First-principles data

We ran PBEsol on zinc blende BeSe [F4̄3m] (-1.5% uniaxial strain along [111]) and found that its lowest zone-center optical phonon frequency (negative if imaginary) is 511.8 cm⁻¹, its κ_l,avg (300 K) is 113.2 W/(m·K), its κ_ph(300 K) perpendicular to the c axis is 111.8 W/(m·K), its lattice thermal conductivity in the c direction at 300 K is 115.8 W/(m·K) and its Tr(κ_L)/3 at 300 K with zero isotopic mass variance is 275.0 W/(m·K).
When trigonal CaBe₂P₂ [P3̄m1] is calculated with PBEsol, the lowest zone-center optical phonon frequency (negative if imaginary) is 139.7 cm⁻¹, the κ_l,avg (300 K) is 24.77 W/(m·K), the κ_ph(300 K) perpendicular to the c axis is 28.66 W/(m·K), the lattice thermal conductivity in the c direction at 300 K is 17.00 W/(m·K) and the Tr(κ_L)/3 at 300 K with zero isotopic mass variance is 25.49 W/(m·K).
When trigonal AlBNP [P3m1] (+1.6% biaxial strain in the (0001) plane) is calculated with PBEsol, the lowest zone-center optical phonon frequency (negative if imaginary) is 175.8 cm⁻¹, the κ_l,avg (300 K) is 159.9 W/(m·K), the κ_ph(300 K) perpendicular to the c axis is 184.1 W/(m·K), the lattice thermal conductivity in the c direction at 300 K is 111.5 W/(m·K) and the Tr(κ_L)/3 at 300 K with zero isotopic mass variance is 163.2 W/(m·K).
We ran PET-OMAD-S (machine-learned potential) on delafossite CuGaO₂ and found that its lowest zone-center optical phonon frequency (negative if imaginary) is 121.2 cm⁻¹, its κ_l,avg (300 K) is 16.09 W/(m·K), its κ_ph(300 K) perpendicular to the c axis is 13.02 W/(m·K), its lattice thermal conductivity in the c direction at 300 K is 22.23 W/(m·K) and its Tr(κ_L)/3 at 300 K with zero isotopic mass variance is 16.30 W/(m·K).
When tetragonal Na₂HgI₄ [P4̄2m] is calculated with PET-OMat-S+D3(BJ) (machine-learned potential) (remark: doubtful: it relaxed to a cell whose proportions differ from the given one's by over 8%), the lowest zone-center optical phonon frequency (negative if imaginary) is -37.58 cm⁻¹.
When KSnP [P63mc] is calculated with rev-vdW-DF2, the lowest zone-center optical phonon frequency (negative if imaginary) is 40.85 cm⁻¹.
We ran PBEsol on CsO [Immm] (+1.2% biaxial strain in the (001) plane) and found that its lowest zone-center optical phonon frequency (negative if imaginary) is 67.03 cm⁻¹.
When B2 ScRu [Pm3̄m] (-1% biaxial strain in the (001) plane) is calculated with r²SCAN, the lowest zone-center optical phonon frequency (negative if imaginary) is 217.0 cm⁻¹.
When frohbergite (FeTe₂) is calculated with PBEsol, the lowest zone-center optical phonon frequency (negative if imaginary) is 114.9 cm⁻¹.
We ran MACE-MPA-0 (machine-learned potential) on tetragonal ScGaAl₂N₄ [P4̄2m] and found that its lowest zone-center optical phonon frequency (negative if imaginary) is 194.2 cm⁻¹.
When TaWMo2 [F-43m] is calculated with PBEsol, the lowest zone-center optical phonon frequency (negative if imaginary) is 187.8 cm⁻¹, the electron-phonon coupling parameter is 0.256 and the average distance an electron travels between collisions at 300 K is 17.79 nm.
We ran MACE-MPA-0 (machine-learned potential) on rock-salt TaC [Fm-3m] (-0.8% biaxial strain in the (001) plane) and found that its lowest zone-center optical phonon frequency (negative if imaginary) is 444.8 cm⁻¹.